{"compound": "Mn7O8", "space_group": "Fm-3m", "method": "PBEsol, on the structure from r2SCAN+U, of the electrons alone", "PBEsol refractive index": 2.972, "optical birefringence from the PBEsol functional": 0.000}
{"compound": "zinc-blende CdTe", "space_group": "F-43m", "system": "+1.5% biaxial strain in the (111) plane", "method": "PBEsol", "energy relative to the unstrained structure [meV/atom]": 3.246, "mean in-plane stress σ∥ (positive = tensile) [GPa]": 1.083}
{"compound": "F5 Na1 Tc1", "space_group": "#15", "method": "r2SCAN", "magnetic moment per atom [μ_B/atom]": 0.00}
{"compound": "configuration 962850 of the AlN defect in the +1 charge state, with 1 Al and 2 N removed and 1 C inserted", "method": "PBEsol", "total energy change from the initial state [eV]": -4.35}
{"compound": "TmTl8", "space_group": "I4/mmm", "method": "r2SCAN", "atomic volume [Å3/atom]": 28.4}
{"compound": "Co1 Ti2 V1", "space_group": "#225", "method": "r2SCAN", "E_f [eV atom⁻¹]": -0.16}
{"compound": "SiICl", "space_group": "C2/m", "method": "r2SCAN+rVV10", "calculated Kane energy EP of the lowest direct interband transition [eV]": 0.67}
{"compound": "CuAu-ordered GaAs0.5P0.5", "method": "GFN1-xTB (tight binding)", "atomic volume [Å3/atom]": 23.2}
{"compound": "Pd2 Si1 Y1", "space_group": "#62", "method": "r2SCAN", "D_calc [g/cm^3]": 7.82, "ΔE vs. competing phases [meV/atom]": -12, "E_coh per atom [eV atom⁻¹]": 5.25, "total DOS at the Fermi energy [per eV per atom]": 0.36}
{"compound": "MgZn3O4", "space_group": "Pmm2", "system": "at 10 GPa", "method": "PBEsol", "remark": "doubtful", "static relative permittivity": 7.8}
{"compound": "NiAs-type PtSn", "space_group": "#194", "method": "PBEsol", "resistivity ρ at 300 K [μΩ-cm]": 7.6}
{"compound": "2H-SnS2", "space_group": "P-3m1", "system": "sheet, 1 layer", "method": "SevenNet-0+D3(BJ) (machine-learned potential)", "cleaving energy [J m-2]": 0.27}